Simulation summary

crystal  symmetry  functional  result
ScAmO3  Pnma  r²SCAN  magnetisation 1.09 T
Ni7Pt3  #25  r²SCAN  magnetisation 0.63 T; spin polarisation at Fermi level -66 %
CrSe3Sn  #148  r²SCAN+rVV10  magnetisation 0.29 T
BiCa4Si  #15  r²SCAN  magnetisation 0.021 T; spin polarisation at Fermi level -58 %
Br6K2MnRb  #14  r²SCAN+U+rVV10  magnetisation 0.14 T
TiFe2Pd6  Fmmm  r²SCAN  magnetisation 0.64 T; spin polarisation at Fermi level -26 %
F12PbTl2V3  #12  r²SCAN+U  magnetisation 0.12 T; spin polarisation at Fermi level 23 %
AgCl8CsV2  #147  r²SCAN+U+rVV10  magnetisation 0.14 T
CoPd3Au  Cm  r²SCAN  magnetisation 0.43 T; spin polarisation at Fermi level -52 %
O4PbTc  #14  r²SCAN  magnetisation 0.13 T; spin polarisation at Fermi level 100 %
Br6CeHg2In3  #12  r²SCAN+U  magnetisation 0.026 T
LiMo2O11P2  #11  r²SCAN+U  magnetisation 0.029 T